First-principles data

With PET-OMat-S+D3(BJ) (machine-learned potential), we obtain for AuSeCl [P1̄] (remark: without LO-TO splitting) a highest zone-center phonon frequency of 337 cm-1. With PBEsol, we obtain for TiCu₂Ga [F4̄3m] a lowest optical phonon at the zone centre (negative if imaginary) of 163.1 cm⁻¹, an electron-phonon coupling constant λ of 0.380 and an electrons' mean free path at 300 K of 5.129 nm. With r2SCAN+rVV10 shifted to the HSE06 gap, we obtain for luzonite-type InGa₃As₄ a refractive index at long wavelengths of 3.33, an electronic permittivity of 11.1, a refractive index at 589 nm of 3.80, an onset of direct absorption at 1 per μm of 1.06 eV, a calculated onset above band gap of 0.05 eV and an onset of direct absorption at 10 per μm of 2.40 eV. With r2SCAN+rVV10, we obtain for RbAlF₄(001) (P4/mbm) on a LiNbO₂(0001) (P6₃/mmc) substrate a work of separation of 0.82 J/m², a shortest distance across of 1.98 Å and an interface dipole of -1.78 eV. With vdW-DF3-opt2, we obtain for hexagonal lanthanum(III) oxide (+3.6% shear strain between [0001] and [11-20]) an energy relative to the unstrained cell of 4.251 meV/atom and a shear stress of 2.311 GPa. With r²SCAN, we obtain for ZnSc9N10 [R3m] a density of 4.42 g/cm³, an energy above competing phases of 77 meV/atom, a cohesive energy of 6.17 eV/atom and a states at Fermi level of 0.21 per eV per atom. With r²SCAN, we obtain for Y₂Rh₂Ir₃B₄ [Fmmm] a mean Bader charge (Y) of 1.80 e, a mean Bader charge (Rh) of -0.66 e, a mean Bader charge (Ir) of -0.69 e and a mean Bader charge (B) of -0.05 e. Calculations on TiCoCuZn [F4̄3m] with r²SCAN yield a states at the Fermi level per eV per atom of its element (Ti 3d) of 1.06, a states at the Fermi level per eV per atom of its element (Co 3d) of 0.29, a states at the Fermi level per eV per atom of its element (Cu 3d) of 0.16 and a states at the Fermi level per eV per atom of its element (Zn 3d) of 0.015.